{"formula": "Ca3MgGa2", "sg": "P4/mmm", "xc": "r2SCAN", "imaginary dielectric function ε2 (interband only) at 0.5 eV": 62, "imaginary dielectric function ε2 (interband only) at 0.75 eV": 50, "imaginary dielectric function ε2 (interband only) at 1 eV": 30, "imaginary dielectric function ε2 (interband only) at 1.25 eV": 18, "imaginary dielectric function ε2 (interband only) at 1.5 eV": 13, "imaginary dielectric function ε2 (interband only) at 2 eV": 11}
{"formula": "Y2Rh4GaSi3", "sg": "P-4m2", "xc": "r2SCAN", "imaginary dielectric function ε2 (interband only) at 0.5 eV": 67, "imaginary dielectric function ε2 (interband only) at 0.75 eV": 55, "imaginary dielectric function ε2 (interband only) at 1 eV": 38, "imaginary dielectric function ε2 (interband only) at 1.25 eV": 27, "imaginary dielectric function ε2 (interband only) at 1.5 eV": 20, "imaginary dielectric function ε2 (interband only) at 2 eV": 12}